DFT results

Q: What does GGA-PBE give for InSc₃N₄ (space group C2/c)?
A: The volume of the unit cell (32 atoms) is 381.2 Å³.

Q: What does WC give for NbTaSi (space group Fmmm)?
A: The unit cell volume (Z = 8) is 383.5 Å³.

Task: estimate the r²SCAN+SOC result for BaScP (space group P4/nmm).
Answer: unit cell volume 193.7 Å³ and number of formula units Z 2

Q: What does HSE06 give for beta-molybdenum digermanide?
A: The unit cell volume (6 atoms) is 89.02 Å³.

Task: estimate the GGA-PBEsol result for CoRh₄ (space group R3̄m).
Answer: cell volume V (hexagonal axes, Z = 3) 195.0 Å³ and volume per atom 13.00 Å³

Q: What does r²SCAN+rVV10 give for 1T-hafnium disulfide (space group P3̄m1)?
A: The volume of the unit cell (3 atoms) is 66.73 Å³ and the volume per atom is 22.24 Å³.

Q: What does HSE06 give for SiO2 (space group P6/mmm)?
A: The cell volume (12 atoms) is 202.3 Å³ and the volume per atom is 16.86 Å³.

Task: estimate the CHGNet 0.3.0 (machine-learned potential) result for HfSiO4 (space group F-43m).
Answer: conventional cell volume (Z = 4) 559.2 Å³

Q: What does r²SCAN+rVV10 give for GaScTeO₆ (space group P321)?
A: The unit-cell volume (27 atoms) is 297.5 Å³.

Q: What does HSE06 give for Ba2AlTaO6 (space group Fm-3m)?
A: The cell volume V (40 atoms) is 503.5 Å³ and the volume per atom is 12.59 Å³.

Task: estimate the r²SCAN+D3(BJ)-ATM result for LuSb₂O₄Cl (space group P4/mmm).
Answer: cell volume 121.2 Å³ and number of atoms in the cell 8

Q: What does LDA give for Sn₂CuAg (space group P4/mmm)?
A: The unit cell volume is 75.81 Å³, the number of formula units Z is 1 and the volume per atom is 18.95 Å³.